Simulation summary

compound  symmetry  theory  remark  result
indium gold antimonide (InAu₂Sb)  P6̄m2  GGA-PBEsol  -  volume of the conventional unit cell (4 atoms) 89.57 Å³; volume per atom 22.39 Å³
Ba2MgO3  C2/c  r²SCAN  -  volume of the conventional unit cell (Z = 8) 849.1 Å³
thallium silver fluoride (TlAgF₆)  P42₁2  r²SCAN  -  volume of the conventional unit cell (Z = 2) 215.5 Å³; volume per atom 13.47 Å³
terbium aluminum tin oxide (TbAlSn₂O₇)  P2₁/c  r2SCAN+rVV10  -  volume of the conventional unit cell (44 atoms) 568.9 Å³
AsI3  R-3  CHGNet 0.3.0+D3(BJ) (machine-learned potential)  -  volume of the conventional unit cell (hexagonal axes, 24 atoms) 884.7 Å³; volume per atom 36.86 Å³
cadmium mercury telluride (CdHgTe₂)  P3m1  Stillinger-Weber (force field)  -  volume of the conventional unit cell (4 atoms) 135.4 Å³
Mg₄Ta₆Mo₆In₂C₉  C2/m  r²SCAN  -  volume of the conventional unit cell (Z = 2) 754.9 Å³
Ra2IrO5  Pnma  r²SCAN  -  volume of the conventional unit cell (32 atoms) 512.3 Å³
rock-salt aluminum arsenide  -  GGA-PBEsol  -  volume of the conventional unit cell (Z = 4) 144.3 Å³
La₃YSb₃Bi  Immm  GGA-PBEsol  -  volume of the conventional unit cell (Z = 2) 524.5 Å³; volume per atom 32.78 Å³
potassium niobium selenide (KNbSe₂)  P6₃/mmc  MACE-MPA-0 (machine-learned potential)  -  volume of the conventional unit cell (8 atoms) 184.3 Å³
zirconium selenide (Zr₅Se₈)  Cm  r2SCAN+rVV10  -  volume of the conventional unit cell (Z = 2) 614.6 Å³
vanadium molybdenum silicide (V₅Mo₅Si₆)  Amm2  r²SCAN  -  volume of the conventional unit cell (Z = 2) 432.3 Å³
vaterite-type yttrium borate  C2/c  HSE06  -  volume of the conventional unit cell 649.8 Å³; number of atoms in the cell 60
titanium germanide (TiGe)  F4̄3m  SevenNet-0 (machine-learned potential)  -  volume of the conventional unit cell 198.4 Å³; number of formula units Z 4
K₃S₂O  P3  SevenNet-l3i5 (machine-learned potential)  -  volume of the conventional unit cell 324.5 Å³; number of formula units Z 2
Ba₄CuInBi₄ intermetallic  I222  r²SCAN  -  volume of the conventional unit cell 779.4 Å³; number of atoms in the cell 20; volume per atom 38.97 Å³
potassium thallium indium iodide (K₃TlIn₂I₆)  C2/m  r2SCAN+rVV10  -  volume of the conventional unit cell (24 atoms) 1020 Å³
NdRu₂AsP  I4mm  PET-OMat-S (machine-learned potential)  -  volume of the conventional unit cell (Z = 2) 176.2 Å³
NbV₃Ni₂ intermetallic  Fmm2  PET-OMat-S (machine-learned potential)  -  volume of the conventional unit cell 327.6 Å³; number of formula units Z 4
B₂Al₄AsSb₅  P3m1  optB88-vdW  -  volume of the conventional unit cell (Z = 1) 304.9 Å³
Bi₂LuO₄F  C2/m  r²SCAN  -  volume of the conventional unit cell 230.4 Å³; number of formula units Z 2
lutetium ruthenium gallium boride (LuRu₂Ga₂B)  P4/mmm  r²SCAN  -  volume of the conventional unit cell (6 atoms) 91.59 Å³; volume per atom 15.26 Å³
sodium vanadium oxide (Na₃V₅O₁₄)  P31m  r²SCAN  -  volume of the conventional unit cell (22 atoms) 307.6 Å³
indium gallium antimonide (InGa₃Sb₄)  P3m1  r²SCAN  -  volume of the conventional unit cell 243.6 Å³; number of atoms in the cell 8
MoSTe  F-43m  revPBE  -  volume of the conventional unit cell (48 atoms) 1129 Å³
cadmium orthosilicate  Pnma  r2SCAN+rVV10  -  volume of the conventional unit cell (28 atoms) 426.7 Å³; volume per atom 15.24 Å³
Cd3Mg3S2Te4  P3m1  HSE06  -  volume of the conventional unit cell 369.4 Å³; number of formula units Z 1
hexagonal Mn₅Si₃  -  B3LYP  -  volume of the conventional unit cell (Z = 2) 217.9 Å³
cubic perovskite RbFeF₃  -  GGA-PBE  not the ground state  volume of the conventional unit cell 74.95 Å³; number of atoms in the cell 5
beryllium aluminum sulfide (BeAl₂S₄)  I4̄  r²SCAN  -  volume of the conventional unit cell (14 atoms) 267.8 Å³
SrSi2-type barium disilicide  -  PET-OMat-S (machine-learned potential)  -  volume of the conventional unit cell (Z = 4) 310.5 Å³